Heusler TiCo$_{2}$Al
functional: DFT (r2SCAN)
bulk modulus K: 187 GPa

C$_{24}$H$_{27}$NO$_{6}$ [P1, triclinic]
functional: r2SCAN+rVV10
bulk modulus K: 13 GPa

Ir$_{2}$PtNi [P4/mmm, tetragonal]
functional: DFT-PBEsol
bulk modulus K: 323 GPa

Al$_{5}$Zn [Pmma, orthorhombic]
functional: MACE-MPA-0 (machine-learned potential)
bulk modulus K: 74 GPa

Zr$_{3}$NbMn$_{8}$ [Cm, monoclinic]
functional: DFT (r2SCAN)
bulk modulus K: 82 GPa

YAgAl$_{3}$ [I4mm, tetragonal]
functional: DFT (r2SCAN)
bulk modulus K: 89 GPa

C36H42Cr [C2]
functional: r2SCAN+rVV10
bulk modulus K: 10 GPa

Ni4Pt [I4/m]
functional: DFT (r2SCAN)
bulk modulus K: 224 GPa

Hf$_{2}$Ta$_{3}$Bi$_{4}$ [Cm, monoclinic]
functional: PET-MAD-S 1.6 (machine-learned potential)
bulk modulus K: 73 GPa

CaPd4In2Sn [R-3m]
functional: PET-OMat-S (machine-learned potential)
bulk modulus K: 89 GPa

Cs$_{2}$Sc$_{2}$PaSe$_{6}$ [C2/m, monoclinic]
functional: r2SCAN+rVV10
bulk modulus K: 34 GPa

Na$_{3}$Co(CO$_{3}$)$_{2}$Cl [Fd-3, cubic]
functional: r2SCAN+U
bulk modulus K: 55 GPa